Calculated properties

layered lithium cobalt oxide was studied in r2SCAN, where its cell volume V (hexagonal axes, 12 atoms) equals 95.28 Å³ and its volume per atom equals 7.940 Å³.